MgAl4Te7 (P1) by HSEsol => total magnetic moment per formula unit 0.00 μB
BaGdCl5 (C2/c) by PBE+U => magnetic moment 7.0 μB per formula unit
BaTbAgS3 (C2/m) by HSE06 (remark: 4f moments left out) => total magnetic moment per formula unit 0.00 μB
TaTi3Cu6Ga2 (Cm) by PBEsol (remark: doubtful: it relaxed to a cell whose proportions differ from the given one's by over 8%; another spin order may be lower) => total magnetic moment per formula unit 1.87 μB
YSc(BO3)2 (R-3) by r2SCAN => total spin moment 0.00 μB per formula unit
CaY2Co2Ni7 (R-3m) by r2SCAN => magnetic moment 5.24 μB/formula unit
InGa2AlO6 (Pna21) by r2SCAN => total magnetic moment 0.00 μB/formula unit
KCdSb (Pnma) by r2SCAN+rVV10 => net magnetic moment 0.00 μB/formula unit